Computed values

1. La3Pd2Al9 (Immm): r2SCAN V/N 20.4 Å³/atom
2. La5Ni2Pd5 (C2/m): r2SCAN V/N 23.0 Å³/atom
3. Hg2Nb2O7 (Ima2): r2SCAN V/N 13.2 Å³/atom
4. Ba2Cu (C2/m): r2SCAN+rVV10 V/N 43.6 Å³/atom